First-principles data

Compound & Space group & System & Functional & Result \\
\hline
VRhPtZn & P4mm & - & r2SCAN & magnetic moment 0.0 μB per atom \\
Ba$_{3}$ZnO$_{4}$ & R$\bar{3}$c & (0001) slab & r2SCAN & surface ionization energy 3.2 eV \\